* tetragonal Ni15CrGe4 in P4/mmm: DFT-r2SCAN net magnetization 0.08 μB/atom
* 4H-silicon carbide in P6_3mc, F-F pair (F_{i}–F_{i}): DFT-HSE06 metastable ε(0/+) − Ev 0.16 eV, metastable Ec − ε(0/+) 2.98 eV, metastable ε(−/0) − Ev 2.01 eV, metastable Ec − ε(−/0) 1.13 eV, metastable ε(2−/−) − Ev 2.00 eV, metastable Ec − ε(2−/−) 1.14 eV
* trigonal Sn2AlBa3O9 in P-3m1: DFT-r2SCAN mean-field ordering temperature 119 K, θCW 119 K, magnon bandwidth 553 meV
* monoclinic SrAl4O7(100)/trigonal SrSb2O6(11-20) interface: r²SCAN+rVV10 with HSE06 band edges valence-band offset (film minus the substrate) 1.11 eV, conduction-band offset (film minus the substrate) 1.84 eV
* MgGeO3 in Pbca, O vacancy, site 8c at 0.03 0.69 0.49: r²SCAN with HSE06 band edges (remark: further charges may be stable) zero-phonon line energy E_ZPL for capture of a hole by the defect with charge +1 2.84 eV
* Fm-3m Au(110) on I23 Bi12SiO20(110): r²SCAN+rVV10 (remark: this method failed a lab check: work of separation) work of separation (WoS) 0.744 J m⁻²
* monoclinic BiPd in P2_1/c: DFT-r2SCAN Pd 4d electron count per atom (filled states) 9.4, EF-referenced center of mass of the occupied Pd 4d partial DOS -3.03 eV, Bi 6s electron count per atom (filled states) 1.9, EF-referenced center of mass of the occupied Bi 6s partial DOS -10.95 eV, Bi 6p electron count per atom (filled states) 3.1, EF-referenced center of mass of the occupied Bi 6p partial DOS -3.47 eV
* Al4Sb3As in P-43m: r²SCAN+rVV10 net magnetization 0.00 μB/atom
* Fr3PuF7 in Cm: DFT-r2SCAN net magnetization 0.36 μB/atom
* Y4MgAg5 in P4/mmm: DFT-r2SCAN elastic constant C11 97.1 GPa, elastic constant C12 54.5 GPa, elastic constant C13 55.6 GPa, elastic constant C33 108 GPa, elastic constant C44 29.5 GPa, elastic constant C66 38.3 GPa
* TbIrIn in P-62m: DFT-r2SCAN E_form -0.82 eV per atom
* orthorhombic CrIn2SbO8 in Cmmm: r²SCAN+U In 5s electron count per atom (filled states) 0.5, mean energy of the filled indium 5s states measured from the valence band edge -5.32 eV, In 5p electron count per atom (filled states) 0.7, mean energy of the filled indium 5p states measured from the valence band edge -3.69 eV, Cr 3d electron count per atom (filled states) 3.8, mean energy of the filled chromium 3d states measured from the valence band edge -3.53 eV